| Formula | Symmetry | System | Functional | Directionally averaged lattice contribution to the thermal conductivity at 300 K (MLFF + BTE) [W m-1 K-1] | Lattice thermal conductivity along the most conductive direction at 300 K from the Boltzmann transport equation with a machine-learned potential [W m-1 K-1] | Smallest eigenvalue of κ_lat (ML potential, phonon BTE, T = 300 K) [W m-1 K-1] | Highest-to-lowest directional ratio of lattice thermal conductivity κl at 300 K obtained by solving the BTE with a machine learning potential (MLP) | Orientation-averaged phonon thermal conductivity at 300 K excluding phonon-isotope scattering (BTE with MLIP force constants) [W m-1 K-1] | MLIP-BTE average phonon linewidth normalized by frequency at 300 K [%] |
|---|---|---|---|---|---|---|---|---|---|
| TlBiCuGaO4 | P21/c | temperature: 300 | Boltzmann equation in PET-MAD, on a structure that the potential relaxed and DFT didn't | 0.65 | 0.94 | 0.32 | 2.97 | 0.65 | 3.56 |
| BPO4 | I-4 | temperature: 300, grain: 20 | Boltzmann equation in PET-MAD, on a structure that the potential relaxed and DFT didn't | 43.58 | 45.86 | 39.01 | 1.18 | 43.78 | 0.73 |
| CsCd2SbTe | Pnma | temperature: 300 | Boltzmann equation in PET-MAD, on a structure that the potential relaxed and DFT didn't | 0.76 | 0.89 | 0.64 | 1.39 | 0.76 | 3.63 |